DFT results

Zn5Se3Cl4 (space group C2/m)
functional: a calculation of effective masses (r²SCAN on HSE06's structure, without spin-orbit coupling)
electron effective mass for density of states calculations: 0.30 m_0
valence-band DOS effective mass: 2.41 m_0
avg. m_h*: 0.81 m_0
smallest vertical gap to the next band up among states near the conduction band edge: 0.24 eV
m*_e along the lightest axis: 0.26 m_0
effective electron mass m_n* in the direction of largest mass: 0.41 m_0

GeSiBr (space group P-3m1)
functional: r²SCAN
electron effective mass for density of states calculations: 0.57 m_0
valence-band DOS effective mass: 1.24 m_0
smallest vertical gap to the next band up among states near the conduction band edge: 0.48 eV
m*_e along the lightest axis: 0.11 m_0
effective electron mass m_n* in the direction of largest mass: 46.58 m_0
absolute CBM offset between spin channels: 0.00 eV